Calculated properties

orthorhombic Re-Fe-Al compound ReFeAl<sub>4</sub> in F222, #22 by DFT (r2SCAN) => total spin moment per formula unit 0.00 μB
monoclinic strontium nickel oxide (SrNi<sub>3</sub>O<sub>6</sub>) in C2/m, #12 by r2SCAN+rVV10 => total spin moment per formula unit 0.00 μB
rhombohedral potassium silver phosphide (K<sub>5</sub>AgP<sub>2</sub>) in R-3m, #166 by r2SCAN+rVV10 => total spin moment per formula unit 0.00 μB
triclinic barium cobalt chromium oxide (Ba<sub>16</sub>Co<sub>15</sub>CrO<sub>48</sub>) in P-1, #2 by r2SCAN+U (remark: the magnetic order is undecided) => total spin moment per formula unit 1.00 μB
SrRhAl in Pnma by DFT (r2SCAN) => total spin moment per formula unit 0.00 μB
orthorhombic scandium ruthenium silicide (Sc<sub>3</sub>Ru<sub>2</sub>Si<sub>3</sub>) in Cmcm, #63 by DFT (r2SCAN) => total spin moment per formula unit 0.00 μB
orthorhombic Th-Cu-Al compound ThCu<sub>6</sub>Al<sub>6</sub> in Immm, #71 by DFT (r2SCAN) => total spin moment per formula unit 0.00 μB
orthorhombic calcium manganese tin oxide (CaMnSnO<sub>4</sub>) in Imma, #74 by r2SCAN+U => total spin moment per formula unit 0.00 μB
tetragonal magnesium zinc beryllium telluride (Mg<sub>8</sub>ZnBe<sub>7</sub>Te<sub>16</sub>) in I-4, #82 by HSEsol => total spin moment per formula unit 0.00 μB
trigonal Eu<sub>2</sub>F<sub>2</sub>S in P-3m1, #164 by DFT (r2SCAN) (remark: the magnetic order is undecided) => total spin moment per formula unit 14.0 μB
tetragonal Ni-Pt compound Ni<sub>5</sub>Pt<sub>3</sub> in I-4m2, #119 by optPBE-vdW (remark: another spin order may be lower) => total spin moment per formula unit 4.34 μB
monoclinic platinum thorium telluride (PtTh<sub>3</sub>Te<sub>2</sub>) in C2/m, #12 by r2SCAN+rVV10 => total spin moment per formula unit 0.00 μB
Pd38Zn6As in Amm2 by DFT (r2SCAN) (remark: the magnetic order is undecided) => total spin moment per formula unit 5.65 μB
monoclinic Cl<sub>4</sub>F<sub>2</sub>Rb<sub>2</sub>W in C2/m, #12 by r2SCAN+U+rVV10 => total spin moment per formula unit 0.00 μB
cubic Mn-Rh compound MnRh<sub>3</sub> in Pm-3m, #221 by DFT (r2SCAN) => total spin moment per formula unit 0.00 μB
Gd4Mo4O11 in Pbam by r2SCAN+U => total spin moment per formula unit 0.00 μB